Calculated properties

formula & functional & remark & result \\
\hline
monoclinic YTaO$_4$(001) on a hexagonal GaN(11-20) substrate & r2SCAN+rVV10 & - & work of separation 2.55 J/m^2; smallest cross-interface atomic separation 1.87 Å; interface dipole (ID) 0.612 eV \\
C54-type TiSi$_2$(001) covered by Bi(0001) & r2SCAN+rVV10 & - & work of separation 1.05 J/m^2; equilibrium contact angle 0 °; interface spacing 2.45 Å \\
cubic YbHg(100) on an orthorhombic Rh$_2$O$_3$(100) substrate & r2SCAN+rVV10 & this method failed a lab check: work of separation & work of separation 4.59 J/m^2 \\
γ′-Cu$_3$Al(100) on a hexagonal V$_2$AlC(0001) substrate, fit 2 & r2SCAN+rVV10 & - & work of separation 4.31 J/m^2; smallest cross-interface atomic separation 2.44 Å; Φ(Cu$_3$Al) − Φ(V$_2$AlC) 0.0328 eV \\
cubic TaN(100) on an orthorhombic Rb$_2$S$_3$(110) substrate & r2SCAN+rVV10 & this method failed a lab check: work of separation & work of separation 0.530 J/m^2 \\
hexagonal LiPd(10-11) on a cubic LaAlO$_3$(110) substrate & r2SCAN+rVV10 & this method failed a lab check: work of separation & work of separation 1.21 J/m^2 \\
CrB-type NiB(111) on a hexagonal Sm(0001) substrate & r2SCAN+rVV10 & - & work of separation 3.43 J/m^2; smallest cross-interface atomic separation 2.48 Å; Φ(NiB) − Φ(Sm) 1.90 eV \\
monoclinic Ca$_3$V$_2$O$_8$(100) on a tetragonal SrO$_2$(001) substrate & r2SCAN+rVV10 & - & work of separation 0.70 J/m^2; smallest cross-interface atomic separation 2.27 Å; interface dipole (ID) -0.02 eV \\
body-centered tetragonal In(001) on a wurtz-stannite Cu$_2$CdSiSe$_4$(010) substrate & r2SCAN+rVV10 & this method failed a lab check: work of separation & work of separation 0.443 J/m^2 \\
cubic AcH$_2$(111) on an orthorhombic RuB$_2$(100) substrate & r2SCAN+rVV10 & - & work of separation 2.49 J/m^2; smallest cross-interface atomic separation 1.29 Å; Φ(AcH$_2$) − Φ(RuB$_2$) -2.69 eV \\
tetragonal Mo$_3$B$_2$(100) on a rhombohedral Bi(01-12) substrate & r2SCAN+rVV10 & - & work of separation 2.52 J/m^2; smallest cross-interface atomic separation 2.54 Å; Φ(Mo$_3$B$_2$) − Φ(Bi) -0.303 eV \\
tetragonal AlInAs$_2$(100) [zincblende (110)] on an α-BaCu$_2$S$_2$(001) substrate & r2SCAN+rVV10 & - & work of separation 1.19 J/m^2; smallest cross-interface atomic separation 2.20 Å; interface dipole (ID) -0.0739 eV \\
Pnma Ru4Si3(001) on Pm-3m TbHg(100) & r2SCAN+rVV10 & - & work of separation 3.46 J/m^2; smallest cross-interface atomic separation 2.63 Å; Φ(Ru$_4$Si$_3$) − Φ(TbHg) 1.31 eV \\
hexagonal C(0001) on a tetragonal Pd$_4$Se(001) substrate & r2SCAN+rVV10 & - & work of separation 0.85 J/m^2; smallest cross-interface atomic separation 2.30 Å; Φ(C) − Φ(Pd$_4$Se) -0.23 eV \\
trigonal PtSe$_2$(0001) on a monoclinic Ba$_2$ZnO$_3$(001) substrate & r2SCAN+rVV10 & this method failed a lab check: work of separation & work of separation 0.445 J/m^2 \\
Ce(001) on ScB2(10−11) (aluminium diboride structure) & r2SCAN+rVV10 & - & work of separation 2.68 J/m^2; min(W$_{sep}$, 2γ_metal) 2.68 J/m^2; equilibrium contact angle 34 °; interface spacing 2.24 Å \\
cubic Cs₂PtCl₆(111) grown on cubic SrF₂(111) & r2SCAN+rVV10 & - & work of separation 0.273 J/m^2; smallest cross-interface atomic separation 2.78 Å; interface dipole (ID) -0.369 eV \\
hexagonal SrIn$_2$P$_2$(0001) on a trigonal Ge$_2$Sb$_2$Te$_5$(0001) substrate & r2SCAN+rVV10 & - & work of separation 1.01 J/m^2; smallest cross-interface atomic separation 3.28 Å; interface dipole (ID) -0.02 eV \\
hexagonal AuSn(0001) on a cubic TaN(100) substrate, fit 2 & r2SCAN+rVV10 & - & work of separation 1.55 J/m^2; smallest cross-interface atomic separation 2.68 Å; Φ(AuSn) − Φ(TaN) 1.29 eV \\
monoclinic Al$_2$O$_3$(100) on a mullite-type Bi$_2$Al$_4$O$_9$(100) substrate & r2SCAN+rVV10 & - & work of separation 0.176 J/m^2; smallest cross-interface atomic separation 3.10 Å; interface dipole (ID) -0.115 eV \\
C40 TaGe$_2$(0001) on a trigonal Te(10-10) substrate & r2SCAN+rVV10 & this method failed a lab check: work of separation & work of separation 1.38 J/m^2 \\
cubic InP(110) on a tetragonal AlGaAs$_2$(100) [zincblende (110)] substrate & r2SCAN+rVV10 & - & work of separation 1.93 J/m^2; min. cross-interface atomic distance 2.35 Å; interfacial dipole step Δ$_{dip}$ -0.07 eV \\
rhombohedral RbNdSe$_2$(10-14) on a cubic AlP(110) substrate & r2SCAN+rVV10 & - & work of separation 0.439 J/m^2; smallest cross-interface atomic separation 2.49 Å; interface dipole (ID) -1.11 eV \\
Pm-3m BaSnO3(110) on Pca21 HfO2(110) & r2SCAN+rVV10 & - & work of separation 2.17 J/m^2; smallest cross-interface atomic separation 1.95 Å; interface dipole (ID) 0.96 eV \\